Simulation summary

At the r²SCAN+rVV10 level, monoclinic Sr3Pd2Sb4 (C2/m) shows a C44 of 24.8 GPa, a C55 of 36.4 GPa, a C66 of 21.4 GPa, a C15 of -15.2 GPa, a C25 of -19.0 GPa and a C35 of -17.2 GPa.
At the r²SCAN level, Hf3Nb3Ru10B4 (Amm2) shows a Hf 5d electron count per atom (filled states) of 2.8, a centre of gravity of the occupied Hf 5d states with respect to the Fermi energy of -2.76 eV, a Nb 4d electron count per atom (filled states) of 4.0, a centre of gravity of the occupied Nb 4d states with respect to the Fermi energy of -2.97 eV, a Ru 4d electron count per atom (filled states) of 7.2 and a centre of gravity of the occupied Ru 4d states with respect to the Fermi energy of -2.89 eV.